Formula; Symmetry; Functional; E_coh with spin-orbit coupling [eV atom⁻¹]
trigonal Hf₂Li₆N₆Zr; P3̄1m; r²SCAN; 5.06
Na2IrH7; C2/c; r²SCAN+rVV10; 2.85
orthorhombic O₄Pt₂Rb₃; Cmcm; r²SCAN; 3.84
triclinic F₆PtSc; P1̄; r²SCAN; 4.56
trigonal CaIrLaO₆; P3̄1c; r²SCAN; 5.34
monoclinic La₃O₁₀Os₂; C2/m; r²SCAN; 6.25
rhombohedral Ca₃F₂O₁₂Ta₄; R3̄m; r²SCAN; 6.84
triclinic HfO₄Rb₄; P1̄; r²SCAN; 4.49
hexagonal Al₃Hf₂Mg; P6₃/mmc; r²SCAN; 4.44